With r²SCAN+rVV10 with HSE06 band edges, we obtain for nitrogen on the selenium site in AgScP₂Se₆ in P3̄1c a number of unpaired spins in charge state 0 of 1 and a number of unpaired spins in charge state -1 of 0.00.

With r²SCAN with HSE06 band edges, we obtain for Cl on O's site in MgTeO4 in P2/c (site 4g at 0.24 0.12 0.59) (remark: further charges may be stable) a number of unpaired spins in charge state +1 of 0.00 and a number of unpaired spins in charge state 0 of 1.

With r²SCAN with HSE06 band edges, we obtain for carbon on the oxygen site in YOF in P2₁/c (remark: further charges may be stable) a number of unpaired spins in charge state +4 of 0.00, a number of unpaired spins in charge state +2 of 2, a number of unpaired spins in charge state +1 of 1, a number of unpaired spins in charge state 0 of 2, a number of unpaired spins in charge state -1 of 1 and a number of unpaired spins in charge state -2 of 0.00.

With r²SCAN with HSE06 band edges, we obtain for beryllium on the boron site in Ca₅(BO₃)₃F in Cm (Wyck. 4b, frac. coords. 0.42 0.3 0.05) a number of unpaired spins in charge state 0 of 1 and a number of unpaired spins in charge state -1 of 0.00.